DFT results

Cd4TeSe3 in I-42m, carriers: holes | HSE06 | minimum effective mass of holes over all directions at the HSE06 level 0.69 m_e | mh* in the heaviest direction (HSE06) 0.70 m_e | assured HSE06 hole DOS effective mass 1.02 m_e | p-type Fermi surface complexity factor calculated with the HSE06 hybrid functional 1.8 | assured HSE06 complexity factor for holes 1.8 | smallest HSE06 direct gap between the top two valence bands near the band edge 0.00 eV